Hf6TiMoC6N2 [Imm2]; PET-OMat-S (machine-learned potential); energy of formation: -1.09 eV/atom
Ca4Nb2O9 [P1]; r²SCAN; energy of formation: -3.22 eV/atom
La4InGa3O12 [P-1]; AM05 (remark: doubtful: it includes the strain energy of another functional's geometry); energy of formation: -2.68 eV/atom
Ta6CAs5 [Amm2]; optPBE-vdW; energy of formation: 0.06 eV/atom
CuMoO4-III [P-1]; r2SCAN+U; energy of formation: -1.56 eV/atom; vs observed: formation enthalpy = -225 kcal/mol, or -1.63 eV/atom (298 K)
Fe19Ge12 [C2]; r²SCAN; energy of formation: 0.00 eV/atom
CsPuHCl6 [P1]; r2SCAN+rVV10; energy of formation: -1.85 eV/atom
Nb5Te2Br8 [C2/m]; r2SCAN+D4; energy of formation: -0.95 eV/atom